Calculated properties

crystal; space group; functional; result
Na2ZnGe2Se6; #140; vdW-DF3-opt2; E_f -0.6 eV/atom
Al5P3AsSb; #160; r²SCAN+rVV10; direction-averaged hole mass mh (harmonic mean) 0.292 mₑ